When triclinic As$_6$H$_4$Mg$_7$O$_{24}$ (space group P$\bar{1}$) is calculated with r²SCAN, the elastic constant (C45) is -2.8 GPa, the elastic constant (C46) is -3.3 GPa and the elastic constant (C56) is -0.8 GPa.
When monoclinic Ag$_2$Ba$_2$Se$_2$Te (space group C2/m) is calculated with r2SCAN+rVV10, the elastic constant (C46) is 0.6 GPa.
When rhombohedral Co$_3$ScSi$_7$ (space group R$\bar{3}$c) is calculated with r²SCAN, the elastic constant (C11) is 319 GPa, the elastic constant (C12) is 91.1 GPa, the elastic constant (C13) is 90.6 GPa, the elastic constant (C33) is 389 GPa, the elastic constant (C44) is 136 GPa and the elastic constant (C14) is -2.3 GPa.
We ran r²SCAN on tetragonal BPSi$_2$ (space group I$\bar{4}$2d) and found that its elastic constant (C11) is 235 GPa, its elastic constant (C12) is 71.9 GPa, its elastic constant (C13) is 71.3 GPa, its elastic constant (C33) is 233 GPa, its elastic constant (C44) is 125 GPa and its elastic constant (C66) is 126 GPa.